First-principles data

HSE gives KAgMgF$_{4}$ (I4mm, #107) a computed smallest valence-to-conduction band separation at the same k-point of 5.21 eV and a computed SOC-corrected band gap of 4.57 eV.
r²SCAN predicts that Sn3Ge3SeSTe4 (Cm) (remark: doubtful) has a m$_{e}$* of 0.25 mₑ.